{"formula": "scandium germanide (ScGe2)", "sg": "Cmcm, No. 63", "xc": "r²SCAN", "unit cell volume [Å³]": 220.8, "number of formula units Z": 4, "volume per atom [Å³]": 18.40}
{"formula": "Ba3B2N4", "sg": "P2_12_12_1, No. 19", "xc": "r²SCAN", "cell volume [Å³]": 697.3, "number of atoms in the cell": 36}